DFT results

With r2SCAN, we obtain for Li$_{6}$TaBiO$_{8}$ [#42] (-1% uniaxial strain along [010]) a computed smallest direct gap of 2.636 eV.
With r2SCAN+rVV10, we obtain for Fm-3m Ac(111) on I4/mmm Ca4Bi2O(001) (remark: this method failed a lab check: work of separation) a work of separation of 0.968 J/m².
With optPBE-vdW, we obtain for ReMoS$_{3}$Te [#156] a density of states within about 0.2 eV of the Fermi level of 0.407 states/eV per atom, a shear modulus (Hill average) of 26.76 GPa, a Young's modulus (Hill average) of 66.81 GPa, an elastic constant C11 of 162.8 GPa, an elastic constant C12 of 32.71 GPa and an elastic constant C13 of 14.02 GPa.
Calculations on huntite CaMg$_{3}$(CO$_{3}$)$_{4}$ with r2SCAN yield a r2SCAN gap without the coupling of 5.69 eV.
Calculations on a dilute Ga solute in TaW7 [Im-3m] with r2SCAN (remark: it replaces W; with a chemical potential of 0.0 eV for the replaced atom) yield a heat of solution from its element of 0.90 eV.
Calculations on PtNb$_{2}$S$_{4}$Se$_{2}$ [#12] with r2SCAN+SOC yield a density of states within about 0.2 eV of the Fermi level of 0.171 states/eV per atom.
With r2SCAN, we obtain for monoammonium arsenate (NH$_{6}$AsO$_{4}$) [#122] an electrons per atom (filled shells, N 2p) of 4.2, a band centre from the valence band top (filled shells, N 2p) of -6.51 eV, an electrons per atom (filled shells, H 1s) of 0.4, a band centre from the valence band top (filled shells, H 1s) of -6.44 eV, an electrons per atom (filled shells, As 4s) of 0.6 and a band centre from the valence band top (filled shells, As 4s) of -8.23 eV.
Calculations on Mg5Rh [C2/m] with r2SCAN yield a unscreened plasma energy of free electrons of 5.17 eV, a least unscreened plasma energy over polarisations of 4.35 eV, a lowest plasmon of 11.16 eV, a plasmonic quality −ε1/ε2 at 633 nm of 0.40, a sunlight absorbed by an opaque piece of 31 % and a daylight through a 10 nm film of 20 %.
With r2SCAN, we obtain for TbNi12B6 [R-3m, rhombohedral] a unscreened plasma energy of free electrons of 3.36 eV, a least unscreened plasma energy over polarisations of 3.24 eV, a lowest plasmon of 13.45 eV, a plasmonic quality −ε1/ε2 at 633 nm of 0.32, a sunlight absorbed by an opaque piece of 40 % and a daylight through a 10 nm film of 29 %.
Calculations on LiSrGdSe$_{3}$ [#12] with r2SCAN+rVV10 yield a mean spins with what they induce (Gd) of 7 μB.
Calculations on wurtsalt ZnZrN$_{2}$ [#156] with vdW-DF3-opt1 yield a hole mass (harmonic mean over directions) of 0.460 m_e.
With r2SCAN, we obtain for Li$_{2}$PtGe$_{2}$ [#71] a volume of 17 Å³ per atom.
Calculations on sulvanite (Cu$_{3}$VS$_{4}$) (on the r2SCAN structure) with CAM-B3LYP yield a computed least direct gap of 5.10 eV.
With r2SCAN+rVV10, we obtain for Ba$_{2}$MgRh [#160] a resistivity times mean free path along worst axis of 37.0 ×10⁻¹⁶ Ω m² and a spin polarisation of current of -5 %.
With r2SCAN, we obtain for Ag4Au3Ge [Immm] an absorption of a small sphere in water (400 to 700 nm) of 22 μm²/μm³ and an absorption of a small sphere in water (700 to 1350 nm) of 3.0 μm²/μm³.
Calculations on CuAu$_{5}$Zn$_{8}$ [#82] with r2SCAN yield a mean Bader basin volume (Cu) of 14.7 Å³, a mean Bader basin volume (Au) of 21.4 Å³ and a mean Bader basin volume (Zn) of 12.6 Å³.
With HSE06, we obtain for NaLi2PaS4 [P2/m] a computed band gap of 2.6 eV.
Calculations on InVSbF6 [P3] with r2SCAN+U+rVV10 yield an elastic constant (C11) of 69.5 GPa, an elastic constant (C12) of 45.4 GPa, an elastic constant (C13) of 14.0 GPa, an elastic constant (C33) of 11.1 GPa, an elastic constant (C44) of 15.2 GPa and an elastic constant (C14) of -3.7 GPa.
Calculations on Y3Pt4In7 [C2/m] with r2SCAN yield a permittivity at 633 nm (ε1) of -9.1 and a permittivity at 633 nm (ε2) of 19.
Calculations on K$_{5}$TlMo$_{4}$O$_{16}$ [#10] with r2SCAN yield a field gradient Vzz (Tl) of -15.0 ×10²¹ V/m² and a field gradient's asymmetry (Tl) of 0.21.
With r2SCAN, we obtain for SrAl2O4 [P63] a mean phonon frequency (Sr) of 123 cm-1, a mean phonon frequency (Al) of 491 cm-1 and a mean phonon frequency (O) of 467 cm-1.
Calculations on electrons in Pt2S3 [R-3m] with HSE06 + SOC yield a Seebeck coefficient at 900 K (doping 1e+18 per cm³) of 15 μV/K, a Seebeck coefficient at 900 K (doping 1e+19 per cm³) of 15 μV/K, a Seebeck coefficient at 900 K (doping 1e+20 per cm³) of 15 μV/K and a Seebeck coefficient at 900 K (doping 1e+21 per cm³) of 18 μV/K.
Calculations on MgCoO3 [Pnma] with r2SCAN+U yield an electron mass (along b) of 0.95 m_e, an electron mass (along c) of 1.2 m_e and an electron mass (along a) of 1.4 m_e.
With r2SCAN, we obtain for La$_{2}$IrO$_{6}$ [#14] a net moment of 0.0 μB per atom.